Task: estimate the r²SCAN result for intermetallic LaPdGaAl (space group R3m, rhombohedral).
Answer: cell volume (hexagonal axes) 261.3 Å³ and number of formula units Z 3

Q: What does MACE-MPA-0 (machine-learned potential) give for LuSc5Se4S4 (space group P-1)?
A: The cell volume (Z = 1) is 305.4 Å³.

Task: estimate the MACE-MPA-0 (machine-learned potential) result for IrCoCuAl (space group F-43m).
Answer: volume of the unit cell 204.3 Å³ and number of atoms in the cell 16

Task: estimate the HSE06 result for In6P3Sb2As (space group C2/m, monoclinic).
Answer: cell volume 561.1 Å³, number of formula units Z 2 and volume per atom 23.38 Å³

Q: What does MACE-MPA-0 (machine-learned potential) give for lithium hydride (LiH) (space group P63/mmc, hexagonal)?
A: The unit-cell volume is 38.24 Å³ and the number of formula units Z is 2.

Q: What does r²SCAN give for Zr2Cu4Si3Ge (space group Amm2, orthorhombic)?
A: The cell volume (20 atoms) is 290.6 Å³.

Q: What does HSE06 give for magnesium lutetium oxide (MgLu2O4) (space group Imma, orthorhombic)?
A: The unit cell volume (28 atoms) is 373.3 Å³.

Q: What does r²SCAN give for iridium copper zinc boride (Ir5CuZn2B2) (space group P4/mbm, tetragonal)?
A: The unit cell volume (20 atoms) is 249.0 Å³ and the volume per atom is 12.45 Å³.

Task: estimate the PBEsol result for hafnium zirconium ruthenium antimonide (HfZrRu2Sb2) (space group P-4m2, tetragonal).
Answer: cell volume V (6 atoms) 122.6 Å³ and volume per atom 20.43 Å³

Task: estimate the r²SCAN result for strontium lead tin oxide (SrPbSn2O6) (space group R3, rhombohedral).
Answer: unit cell volume (hexagonal axes) 454.1 Å³ and number of formula units Z 3

Task: estimate the PBE result for YVSi3 (space group P63/mmc).
Answer: cell volume V (10 atoms) 169.0 Å³

Q: What does PBEsol, at 300 K with vibrations, on the crystal relaxed again in that give for CaTiSiO5 (space group C2/c, monoclinic)?
A: The cell volume is 369.9 Å³ and the number of atoms in the cell is 32.

Task: estimate the LAK result for Ba2OS (space group R-3m, rhombohedral).
Answer: cell volume V (hexagonal axes, Z = 3) 329.2 Å³ and volume per atom 27.43 Å³

Task: estimate the r²SCAN result for Zr3C2Bi (space group P63/mmc, hexagonal).
Answer: volume of the conventional unit cell 202.1 Å³, number of formula units Z 2 and volume per atom 16.84 Å³

Q: What does PBEsol give for intermetallic SrPd4Bi2 (space group P42/mnm, tetragonal)?
A: The unit cell volume is 290.6 Å³, the number of atoms in the cell is 14 and the volume per atom is 20.76 Å³.

Task: estimate the PBEsol+D3(BJ) result for gallium aluminum antimonide (Ga2AlSb3) (space group P3m1, trigonal).
Answer: conventional cell volume (6 atoms) 169.5 Å³